## sinoite (disilicon dinitride oxide), vacancy–B defect pair (V_N–B_Si)
HSE06 results
remark: B_Si–v_N can rearrange into a lower defect; shallow levels aren't counted
q_min (most negative stable charge): -2 e

## alpha-Al2O3 [R-3c], C on Al's site
HSE06 results
remark: the host may rearrange around C_Al(-3); shallow levels aren't counted
q_min (most negative stable charge): -3 e